We ran vdW-DF-cx on Hf3SnSe8 (P-3m1) (remark: doubtful: it includes the strain energy of another functional's geometry) and found that its ΔH_mix relative to SnSe2 (P-3m1) and HfSe2 (P-3m1) is 39.25 meV atom⁻¹.